Simulation summary

Within PET-MAD, on a structure that it relaxed and DFT didn't, the (111) surface of Cu3Au-type ZrPt3 is found to have an O adsorption energy from a machine-learned potential (structure relaxed with the same potential) of -0.05 eV, a ΔE_ads of CO (ML potential for both geometry optimisation and energy) of -1.51 eV and an adsorption energy difference E_ads(O) − E_ads(CO) from MLIP relaxations of 1.46 eV.